DFT results

formula	symmetry	system	functional	remark	result
KFeHBP2O9	P-1	-	r2SCAN+U	-	largest sphere-integrated spin magnetic moment 4.06 μB
Ga1.25As0.75O3	C2/m	random alloy	r2SCAN meta-GGA	The cell didn't keep the structure that is given, since its atoms moved up to 1.5 Å from their sites, so its values are those of a distorted form	cell volume per atom 12 Å³ per atom
chalcopyrite silver indium disulfide	-	-	PET-MAD-S 1.6 (machine-learned potential)	-	formation energy -0.6 eV/atom
Sr2FeAl3O8	P21	-	r2SCAN+U and HSE06	-	clamped-ion dielectric permittivity ε(∞) 2.89; phonon contribution to the static permittivity 6.05; index of refraction 1.70; birefringence δ 0.023; reflectance in the transparent region below the gap 0.067; clamped-ion polarisability 18.2 Å³ per formula unit